{"compound": "Ti2CSe", "space_group": "R3m, no. 160", "method": "r2SCAN meta-GGA", "ΔE_hull [meV atom⁻¹]": 46, "E_coh [eV per atom]": 6.05, "DOS at E_F [per eV per atom]": 0.17, "bare Sommerfeld coefficient [mJ/(mol K²)]": 1.64, "ρ_calc [g/cm3]": 5.78}
{"compound": "V7Ga3", "space_group": "C2/m, no. 12", "method": "r2SCAN meta-GGA", "ΔE_hull [meV atom⁻¹]": 21, "E_coh [eV per atom]": 4.38, "DOS at E_F [per eV per atom]": 0.55, "bare Sommerfeld coefficient [mJ/(mol K²)]": 12.9, "ρ_calc [g/cm3]": 6.72}
{"compound": "Y5Sb4Se", "space_group": "I4/mmm", "method": "r2SCAN+rVV10", "ΔE_hull [meV atom⁻¹]": 15, "E_coh [eV per atom]": 5.10, "DOS at E_F [per eV per atom]": 0.22, "bare Sommerfeld coefficient [mJ/(mol K²)]": 5.2, "ρ_calc [g/cm3]": 5.90, "ΔE_f with SOC [eV per atom]": -1.537}
{"compound": "ThSiBr", "space_group": "P-3m1", "method": "r2SCAN+rVV10", "ΔE_hull [meV atom⁻¹]": 0.0, "E_coh [eV per atom]": 5.49, "DOS at E_F [per eV per atom]": 0.26, "bare Sommerfeld coefficient [mJ/(mol K²)]": 1.83, "ρ_calc [g/cm3]": 7.07, "ΔE_f with SOC [eV per atom]": -1.263}
{"compound": "Hf3Ru2Au", "space_group": "P4/mmm", "method": "r2SCAN meta-GGA", "ΔE_hull [meV atom⁻¹]": 65, "E_coh [eV per atom]": 6.56, "DOS at E_F [per eV per atom]": 0.41, "bare Sommerfeld coefficient [mJ/(mol K²)]": 5.88, "ρ_calc [g/cm3]": 14.57, "ΔE_f with SOC [eV per atom]": -0.722}
{"compound": "Sr2CuGa3", "space_group": "Fmmm, no. 69", "method": "r2SCAN meta-GGA", "ΔE_hull [meV atom⁻¹]": 48, "E_coh [eV per atom]": 3.10, "DOS at E_F [per eV per atom]": 0.40, "bare Sommerfeld coefficient [mJ/(mol K²)]": 5.64, "ρ_calc [g/cm3]": 5.02}
{"compound": "Co2NiP", "space_group": "I-4, no. 82", "method": "r2SCAN meta-GGA", "ΔE_hull [meV atom⁻¹]": 76, "E_coh [eV per atom]": 4.68, "DOS at E_F [per eV per atom]": 0.46, "bare Sommerfeld coefficient [mJ/(mol K²)]": 4.32, "ρ_calc [g/cm3]": 8.08}
{"compound": "HfRhIrSn", "space_group": "I-4m2", "method": "r2SCAN meta-GGA", "ΔE_hull [meV atom⁻¹]": 52, "E_coh [eV per atom]": 6.32, "DOS at E_F [per eV per atom]": 0.16, "bare Sommerfeld coefficient [mJ/(mol K²)]": 1.48, "ρ_calc [g/cm3]": 14.65, "ΔE_f with SOC [eV per atom]": -0.770}
{"compound": "TiBiSb", "space_group": "Ima2, no. 46", "method": "r2SCAN meta-GGA", "ΔE_hull [meV atom⁻¹]": 102, "E_coh [eV per atom]": 3.45, "DOS at E_F [per eV per atom]": 0.27, "bare Sommerfeld coefficient [mJ/(mol K²)]": 1.89, "ρ_calc [g/cm3]": 9.14, "ΔE_f with SOC [eV per atom]": -0.247}
{"compound": "Sc3AuO", "space_group": "P4/mbm, no. 127", "method": "r2SCAN meta-GGA", "ΔE_hull [meV atom⁻¹]": 36, "E_coh [eV per atom]": 5.42, "DOS at E_F [per eV per atom]": 0.45, "bare Sommerfeld coefficient [mJ/(mol K²)]": 5.35, "ρ_calc [g/cm3]": 6.98, "ΔE_f with SOC [eV per atom]": -1.775}
{"compound": "UIr2Si2", "space_group": "P4/nmm, no. 129", "method": "r2SCAN meta-GGA", "ΔE_hull [meV atom⁻¹]": 16, "E_coh [eV per atom]": 6.77, "DOS at E_F [per eV per atom]": 0.64, "bare Sommerfeld coefficient [mJ/(mol K²)]": 7.50, "ρ_calc [g/cm3]": 13.45, "ΔE_f with SOC [eV per atom]": -0.963, "expt.": "Sommerfeld coefficient = 105 mJ/(mol K²) (CaBe2Ge2 type)"}
{"compound": "La2Cu4InAl3", "space_group": "P-4m2, no. 115", "method": "r2SCAN meta-GGA", "ΔE_hull [meV atom⁻¹]": 68, "E_coh [eV per atom]": 4.05, "DOS at E_F [per eV per atom]": 0.67, "bare Sommerfeld coefficient [mJ/(mol K²)]": 15.8, "ρ_calc [g/cm3]": 6.22}
{"compound": "indium bismuthide (InBi)", "space_group": "Fm-3m, no. 225", "method": "r2SCAN+rVV10", "ΔE_hull [meV atom⁻¹]": 60, "E_coh [eV per atom]": 2.58, "DOS at E_F [per eV per atom]": 0.61, "bare Sommerfeld coefficient [mJ/(mol K²)]": 2.88, "ρ_calc [g/cm3]": 8.94, "ΔE_f with SOC [eV per atom]": -0.024}
{"compound": "TiTa4", "space_group": "R-3m, no. 166", "method": "r2SCAN meta-GGA", "ΔE_hull [meV atom⁻¹]": 53, "E_coh [eV per atom]": 7.26, "DOS at E_F [per eV per atom]": 1.44, "bare Sommerfeld coefficient [mJ/(mol K²)]": 17.05, "ρ_calc [g/cm3]": 14.36, "ΔE_f with SOC [eV per atom]": 0.041}
{"compound": "Ni9InSb2", "space_group": "P4/mmm, no. 123", "method": "r2SCAN meta-GGA", "ΔE_hull [meV atom⁻¹]": 31, "E_coh [eV per atom]": 4.21, "DOS at E_F [per eV per atom]": 0.36, "bare Sommerfeld coefficient [mJ/(mol K²)]": 10.1, "ρ_calc [g/cm3]": 9.77, "ΔE_f with SOC [eV per atom]": -0.096}
{"compound": "La8GaBi5", "space_group": "I-4", "method": "r2SCAN+rVV10", "ΔE_hull [meV atom⁻¹]": 19, "E_coh [eV per atom]": 4.58, "DOS at E_F [per eV per atom]": 0.73, "bare Sommerfeld coefficient [mJ/(mol K²)]": 23.9, "ρ_calc [g/cm3]": 7.88, "ΔE_f with SOC [eV per atom]": -1.023}
{"compound": "YHf3Zr2N6", "space_group": "C2/m", "method": "r2SCAN meta-GGA", "ΔE_hull [meV atom⁻¹]": 42, "E_coh [eV per atom]": 7.21, "DOS at E_F [per eV per atom]": 0.26, "bare Sommerfeld coefficient [mJ/(mol K²)]": 7.4, "ρ_calc [g/cm3]": 10.11, "ΔE_f with SOC [eV per atom]": -1.928}
{"compound": "VCo4Ge2", "space_group": "R-3m, no. 166", "method": "r2SCAN meta-GGA", "ΔE_hull [meV atom⁻¹]": 143, "E_coh [eV per atom]": 4.52, "DOS at E_F [per eV per atom]": 0.50, "bare Sommerfeld coefficient [mJ/(mol K²)]": 8.19, "ρ_calc [g/cm3]": 8.21}
{"compound": "Am2O2I", "space_group": "C2/m, no. 12", "method": "r2SCAN meta-GGA", "ΔE_hull [meV atom⁻¹]": 0.0, "E_coh [eV per atom]": 5.07, "DOS at E_F [per eV per atom]": 0.41, "bare Sommerfeld coefficient [mJ/(mol K²)]": 4.85, "ρ_calc [g/cm3]": 9.50, "ΔE_f with SOC [eV per atom]": -2.778}
{"compound": "BaAuIn", "space_group": "P-6m2, no. 187", "method": "r2SCAN meta-GGA", "ΔE_hull [meV atom⁻¹]": 42, "E_coh [eV per atom]": 3.31, "DOS at E_F [per eV per atom]": 0.61, "bare Sommerfeld coefficient [mJ/(mol K²)]": 4.29, "ρ_calc [g/cm3]": 7.96, "ΔE_f with SOC [eV per atom]": -0.699}
{"compound": "BaNi5Ge3", "space_group": "Cmcm, no. 63", "method": "r2SCAN meta-GGA", "ΔE_hull [meV atom⁻¹]": 3, "E_coh [eV per atom]": 4.50, "DOS at E_F [per eV per atom]": 0.50, "bare Sommerfeld coefficient [mJ/(mol K²)]": 10.53, "ρ_calc [g/cm3]": 7.71}
{"compound": "SrAg2As2", "space_group": "P4/nmm", "method": "r2SCAN meta-GGA", "ΔE_hull [meV atom⁻¹]": 70, "E_coh [eV per atom]": 3.15, "DOS at E_F [per eV per atom]": 0.34, "bare Sommerfeld coefficient [mJ/(mol K²)]": 4.05, "ρ_calc [g/cm3]": 6.76}
{"compound": "Ba6Rh2IBr3", "space_group": "C2/m", "method": "r2SCAN+rVV10", "ΔE_hull [meV atom⁻¹]": 5, "E_coh [eV per atom]": 3.91, "DOS at E_F [per eV per atom]": 0.56, "bare Sommerfeld coefficient [mJ/(mol K²)]": 15.7, "ρ_calc [g/cm3]": 5.25, "ΔE_f with SOC [eV per atom]": -1.334}
{"compound": "LaMgAgGa", "space_group": "F-43m", "method": "r2SCAN meta-GGA", "ΔE_hull [meV atom⁻¹]": 64, "E_coh [eV per atom]": 3.25, "DOS at E_F [per eV per atom]": 0.41, "bare Sommerfeld coefficient [mJ/(mol K²)]": 3.84, "ρ_calc [g/cm3]": 6.15}